DFT results

compound, space group, theory, remark, result
Li3TaO4, C2/m, r2SCAN, -, elastic constant (C11) 163 GPa; elastic constant (C12) 13.8 GPa; elastic constant (C13) 53.8 GPa; elastic constant (C22) 352 GPa; elastic constant (C23) 54.4 GPa; elastic constant (C33) 220 GPa
Ag3Ni(PO4)2, C2/m, r2SCAN+U, elastically unstable, elastic constant (C11) 209 GPa; elastic constant (C12) 78.0 GPa; elastic constant (C13) 112 GPa; elastic constant (C22) 159 GPa; elastic constant (C23) 69.2 GPa; elastic constant (C33) 192 GPa
Ca(VO)2(PO4)2, Fdd2, r2SCAN+U and HSE06, -, elastic constant (C11) 163 GPa; elastic constant (C12) 69.0 GPa; elastic constant (C13) 98.6 GPa; elastic constant (C22) 223 GPa; elastic constant (C23) 80.6 GPa; elastic constant (C33) 259 GPa
Y4PtTeSe2, P2/m, r2SCAN+rVV10, -, elastic constant (C44) 51.2 GPa; elastic constant (C55) 44.8 GPa; elastic constant (C66) 39.8 GPa; elastic constant (C15) -17.1 GPa; elastic constant (C25) 21.4 GPa; elastic constant (C35) 0.2 GPa
La8Co3Ru, Cm, r2SCAN, -, elastic constant (C44) 15.3 GPa; elastic constant (C55) 14.1 GPa; elastic constant (C66) 14.2 GPa; elastic constant (C15) -1.0 GPa; elastic constant (C25) 0.6 GPa; elastic constant (C35) 1.4 GPa
PdAgAu2, P4/mmm, r2SCAN, -, elastic constant (C11) 173 GPa; elastic constant (C12) 129 GPa; elastic constant (C13) 137 GPa; elastic constant (C33) 173 GPa; elastic constant (C44) 49.8 GPa; elastic constant (C66) 40.2 GPa
AgPtF5, C2/c, r2SCAN, -, elastic constant (C46) 2.2 GPa
Ag3InF7, Cm, r2SCAN, -, elastic constant (C44) 9.1 GPa; elastic constant (C55) 18.3 GPa; elastic constant (C66) 23.2 GPa; elastic constant (C15) -15.5 GPa; elastic constant (C25) -3.5 GPa; elastic constant (C35) -17.4 GPa
monoclinic K2SnCl6, -, r2SCAN+rVV10, -, elastic constant (C11) 24.7 GPa; elastic constant (C12) 10.5 GPa; elastic constant (C13) 16.5 GPa; elastic constant (C22) 21.5 GPa; elastic constant (C23) 13.1 GPa; elastic constant (C33) 24.7 GPa
NbVMo6, Amm2, r2SCAN, -, elastic constant (C44) 88.7 GPa; elastic constant (C55) 156 GPa; elastic constant (C66) 87.8 GPa
CsPrZnTe3, Cmcm, r2SCAN+rVV10, -, elastic constant (C44) 3.9 GPa; elastic constant (C55) 16.5 GPa; elastic constant (C66) 15.6 GPa
La4BiSbS2, P2/m, r2SCAN+rVV10, -, elastic constant (C44) 55.3 GPa; elastic constant (C55) 54.8 GPa; elastic constant (C66) 41.3 GPa; elastic constant (C15) -24.5 GPa; elastic constant (C25) 22.5 GPa; elastic constant (C35) 1.9 GPa
ordered In0.5Ga0.5AlO3, C2/c, r2SCAN, -, elastic constant (C46) 20.9 GPa
Pb4O(PO4)2, P21/c, r2SCAN, -, elastic constant (C46) 3.8 GPa
Fe5NiAl6, Cmmm, r2SCAN, -, elastic constant (C11) 210 GPa; elastic constant (C12) 102 GPa; elastic constant (C13) 120 GPa; elastic constant (C22) 216 GPa; elastic constant (C23) 113 GPa; elastic constant (C33) 159 GPa
Ca3Pd4In2, C2/m, r2SCAN, -, elastic constant (C44) 27.9 GPa; elastic constant (C55) 19.8 GPa; elastic constant (C66) 21.1 GPa; elastic constant (C15) 2.9 GPa; elastic constant (C25) 9.4 GPa; elastic constant (C35) 8.2 GPa